DFT results

At the r2SCAN+rVV10 level, hexagonal delafossite CuScO2 (partner: Ag(001), face: (0 0 1)) shows a work of adhesion to Ag(001) (r2SCAN+rVV10) of 1.90 J/m2, an adhesion-to-cohesion ratio for contact with silver (001) at the r²SCAN-rVV10 level of 0.74 and a r2SCAN+rVV10 interfacial energy with Ag(001) of 1.22 J/m2.